First-principles data

trigonal TaTiMoS6 in P3m1, No. 156
functional: rVV10
cell volume V (Z = 1): 173.6 Å³